TASK gives ordered MgTe0.75Se0.25 (P-4m2, #115) a calculated Eg,dir^TASK − Eg,fund^TASK of 0.00 eV.